First-principles data

Within r2SCAN+rVV10, FeSi-type RuGe is found to have a total spin moment of 0.00 μB/formula unit.